formula  space group  system  method  remark  result
LiCaTmF6  P42nm  F vacancy, site 4c at 0.2 0.2 0.51, in the growth that favours it most  r2SCAN with HSE06 band edges  further charges may be stable  E$_{f}$(q = +1, E$_{F}$ = E$_{VBM}$) -6.64 eV; E$_{f}$(q = 0, E$_{F}$ = E$_{VBM}$) 0.95 eV; E$_{f}$(q = -1, E$_{F}$ = E$_{VBM}$) 9.29 eV
ZnTiF$_{6}$ (zinc hexafluorotitanate)  R-3, no. 148  O substitutional on F (O$_\text{F}$), defect formation energy minimized over growth conditions  r2SCAN with HSE06 band edges  -  E$_{f}$(q = +1, E$_{F}$ = E$_{VBM}$) 0.17 eV; E$_{f}$(q = 0, E$_{F}$ = E$_{VBM}$) 1.99 eV; E$_{f}$(q = -1, E$_{F}$ = E$_{VBM}$) 5.24 eV
Er$_{3}$CuSnS$_{7}$  P6$_{3}$, no. 173  F substitutional on S (F$_\text{S}$), growth environment most conducive to this defect, lattice site 6c (0.12, 0.26, 0.59)  r2SCAN with HSE06 band edges  -  E$_{f}$(q = +1, E$_{F}$ = E$_{VBM}$) 0.14 eV; E$_{f}$(q = -1, E$_{F}$ = E$_{VBM}$) 4.03 eV
Ba$_{2}$CaWO$_{6}$ (barium calcium tungstate)  I4/m, no. 87  vanadium substitutional on W, defect formation energy minimized over growth conditions  r2SCAN with HSE06 band edges  further charges may be stable  E$_{f}$(q = -1, E$_{F}$ = E$_{VBM}$) 2.91 eV; E$_{f}$(q = -2, E$_{F}$ = E$_{VBM}$) 6.65 eV
ordered In0.5Al0.5N  No. 122  terbium on the indium site, atomic chemical potentials pinned by the products of host decomposition  r2SCAN with HSE06 band edges  -  E$_{f}$(q = +2, E$_{F}$ = E$_{VBM}$) 1.80 eV; E$_{f}$(q = +1, E$_{F}$ = E$_{VBM}$) 0.81 eV; E$_{f}$(q = 0, E$_{F}$ = E$_{VBM}$) 0.95 eV
CsSnSe$_{3}$  P-1, no. 2  As substitutional on Se (As$_\text{Se}$), 2i site at (0.19, 0.62, 0.61), under the growth conditions most favorable for the defect  r2SCAN+rVV10 with HSE06 band edges  -  E$_{f}$(q = +1, E$_{F}$ = E$_{VBM}$) 0.17 eV; E$_{f}$(q = 0, E$_{F}$ = E$_{VBM}$) 1.06 eV; E$_{f}$(q = -1, E$_{F}$ = E$_{VBM}$) 2.43 eV
B20 RuGe  P2$_{1}$3, no. 198  In substitutional on Ge (In$_\text{Ge}$), defect formation energy minimized over growth conditions  r2SCAN with HSE06 band edges  -  E$_{f}$(q = 0, E$_{F}$ = E$_{VBM}$) 1.10 eV; E$_{f}$(q = -1, E$_{F}$ = E$_{VBM}$) 1.11 eV
hexagonal lanthana  -  interstitial F atom (F$_\text{i}$), defect formation energy minimized over growth conditions  r2SCAN with HSE06 band edges  -  E$_{f}$(q = +1, E$_{F}$ = E$_{VBM}$) 0.33 eV; E$_{f}$(q = -1, E$_{F}$ = E$_{VBM}$) 2.96 eV
AgCd2InSe4  I-42m  In vacancy, in the growth that favours it most  r2SCAN+rVV10 with HSE06 band edges  further charges may be stable  E$_{f}$(q = +3, E$_{F}$ = E$_{VBM}$) 2.17 eV; E$_{f}$(q = +2, E$_{F}$ = E$_{VBM}$) 1.95 eV; E$_{f}$(q = +1, E$_{F}$ = E$_{VBM}$) 2.19 eV; E$_{f}$(q = 0, E$_{F}$ = E$_{VBM}$) 2.37 eV; E$_{f}$(q = -1, E$_{F}$ = E$_{VBM}$) 3.07 eV; E$_{f}$(q = -2, E$_{F}$ = E$_{VBM}$) 4.00 eV
BiGeTe$_{3}$  P-31m, no. 162  Br substitutional on Te (Br$_\text{Te}$), defect formation energy minimized over growth conditions  r2SCAN+rVV10 with HSE06 band edges  -  E$_{f}$(q = +1, E$_{F}$ = E$_{VBM}$) 0.33 eV; E$_{f}$(q = 0, E$_{F}$ = E$_{VBM}$) 1.00 eV; E$_{f}$(q = -1, E$_{F}$ = E$_{VBM}$) 1.21 eV
Sr2ZnMoO6  I4/m  Mo vacancy, in the growth that favours it most  r2SCAN with HSE06 band edges  -  E$_{f}$(q = +4, E$_{F}$ = E$_{VBM}$) 0.51 eV; E$_{f}$(q = +3, E$_{F}$ = E$_{VBM}$) 1.35 eV; E$_{f}$(q = +1, E$_{F}$ = E$_{VBM}$) 4.80 eV; E$_{f}$(q = -1, E$_{F}$ = E$_{VBM}$) 8.83 eV; E$_{f}$(q = -2, E$_{F}$ = E$_{VBM}$) 10.70 eV; E$_{f}$(q = -3, E$_{F}$ = E$_{VBM}$) 13.20 eV
benitoite-type KMgP$_{3}$O$_{9}$  -  C substitutional on O (C$_\text{O}$), crystallographic site 12l, frac. coords. 0.07 0.41 0.12, growth regime where the defect forms most easily  r2SCAN with HSE06 band edges  -  E$_{f}$(q = +1, E$_{F}$ = E$_{VBM}$) 2.62 eV; E$_{f}$(q = 0, E$_{F}$ = E$_{VBM}$) 5.12 eV; E$_{f}$(q = -1, E$_{F}$ = E$_{VBM}$) 8.29 eV